First-principles data

According to r2SCAN shifted to the HSE06 gap + SOC, K$_{4}$Os$_{2}$OCl$_{10}$ [I4/mmm] has a refractive index at 589 nm (across c) of 1.91 and a refractive index at 589 nm (along c) of 4.83.
At the r2SCAN+U level, Cd2FeNpO6 [P-1] shows a sizes of spin moments (with spin-orbit coupling, Fe) of 3.38 μB, a sizes of spin moments (with spin-orbit coupling, Np) of 1.12 μB and a net spin moment (with spin-orbit coupling) of 4.94 μB per formula unit.
At the r²SCAN level, Ag$_{2}$GeSiS$_{4}$ [Pmn2$_{1}$] shows a shear modulus of 15.3 GPa, a Young's modulus of 41.4 GPa, a Poisson ratio of 0.35, a density of 4.24 g/cm³, a hydrostatic bulk modulus of 45.4 GPa and a universal anisotropy index of 2.0.
At the DD-RSH-CAM level, O vacancy in Mg2Te2O7 [Cm] (site 4b at 0.39 0.19 0.68) (remark: From another starting structure this defect rearranged the whole cell, so a lower form exists, its energies are upper limits, and its levels may be wrong) shows a transition level above valence band (+2/0) of 2.89 eV and a transition level below conduction band (+2/0) of 3.27 eV.
At the r2SCAN, from the optical spectrum level, Sc$_{3}$TiN$_{4}$ [Pm-3m] shows a plasma energy of the free electrons of 4.42 eV.
At the r²SCAN level, KNbO$_{2}$ [P6$_{3}$/mmc] shows a shear modulus of 88 GPa and a Young's modulus of 221 GPa.
According to r²SCAN, the (010) facet of MgZn$_{3}$O$_{4}$ [Cmcm] (7.8 Å slab) has a surface energy of 2.9 J/m2.
At the r2SCAN+rVV10 shifted to the HSE06 gap level, Rb$_{3}$NpSe$_{4}$ [P2/c] shows a refractive index at long wavelengths of 2.71, an electronic permittivity of 7.36, a refractive index at 589 nm of 1.93, a birefringence at long wavelengths of 0.762, a birefringence at 589 nm of 0.596 and an onset of direct absorption at 1 per μm of 1.07 eV.
At the HSE06 level, the H interstitial (H$_\text{i}$) in 15R-carborundum shows a transition level above valence band (+1/-1) of 1.79 eV and a transition level below conduction band (+1/-1) of 1.06 eV.
According to r²SCAN, RbFeH$_{4}$ [C2/m] has an energy above hull of 72 meV/atom, a cohesive energy of 2.49 eV/atom and a density of 3.21 g/cm³.
At the r²SCAN level, KTl(HF$_{2}$)$_{2}$ [I422] shows a volume of 14 Å³/atom.
According to r²SCAN, the (100) facet of Ta$_{4}$Co$_{2}$N [Fd-3m] has a surface energy of 3.2 J/m2.
At the r²SCAN level, LaYPd$_{4}$Al$_{2}$ [P-6m2] shows a bulk modulus of 100 GPa.
According to r2SCAN+rVV10, C16H14FeN6S4 [P-1] has a mean Bader basin volume (Fe) of 9.9 Å³, a mean Bader basin volume (C) of 10.6 Å³, a mean Bader basin volume (N) of 16.5 Å³, a mean Bader basin volume (H) of 5.5 Å³ and a mean Bader basin volume (S) of 30.8 Å³.
According to r2SCAN + SOC, BaLaAuSe$_{2}$S [Cmcm] has a undoped conductivity over relaxation time (a, 900 K) of 0.00024 ×10¹⁸ per Ω m s, a undoped conductivity over relaxation time (b, 900 K) of 0.00012 ×10¹⁸ per Ω m s and a undoped conductivity over relaxation time (c, 900 K) of 9.6e-05 ×10¹⁸ per Ω m s.
According to r2SCAN+D4, IrPt [R-3m] has an energy of formation of 0.0 eV/atom.
At the r²SCAN level, teepleite (Na$_{2}$[B(OH)$_{4}$]Cl) shows a quadrupole coupling size (H) of 0.283 MHz, a highest NQR line (H) of 0.218 MHz, a field gradient Vzz (B) of 0.14 ×10²¹ V/m², a field gradient's asymmetry (B) of 0.00, a quadrupole coupling size (B) of 0.138 MHz and a highest NQR line (B) of 0.069 MHz.
At the r2SCAN+U shifted to the HSE06 gap level, LiMo$_{3}$O$_{4}$(PO$_{4}$)$_{3}$ [P-1] shows a refractive index at 589 nm (at 26° from a) of 1.91, a refractive index at 589 nm (at 31° from c) of 1.96 and a refractive index at 589 nm (at 36° from b) of 2.08.
At the PBEsol on HSE06 bands + SOC level, electron transport in cristobalite-like germanium(IV) selenide [I-42d] shows a drift mobility at 300 K of 34 cm²/(V s), a weighted mobility at 300 K of 37 cm²/(V s), a diffusion coefficient at 300 K of 0.88 cm²/s, a momentum relaxation time at 300 K of 13 fs, an acoustic branches share of resistance to nearest 5 percent of 5 and a conductivity mass at 300 K of 0.69 m_e.
According to r2SCAN+rVV10 shifted to the HSE06 gap, Ca$_{2}$GeS$_{4}$ [Fddd] has a refractive index at 589 nm (along a) of 2.25, a refractive index at 589 nm (along b) of 2.27 and a refractive index at 589 nm (along c) of 2.20.
At the r2SCAN+U level, CuMn(PO4)2 [P21/m] (at 300 K) shows a median speed (heat carriers along the worst direction) of 1.6 km/s and a median lifetime (heat carriers along the worst direction) of 6.9 ps.
At the PBEsol+SOC level, Nb2WVO8 [Cmmm] (remark: not the ground state) shows a net moment of 0.2 μB/atom.
According to r²SCAN, Pd$_{2}$Pt$_{3}$Cu$_{2}$ [C2/m] has a resistivity times mean free path along worst axis of 13.9 ×10⁻¹⁶ Ω m².
According to HSE06+D3, PdSn$_{11}$S$_{24}$ [R-3] has a calculated band gap of 2.1 eV.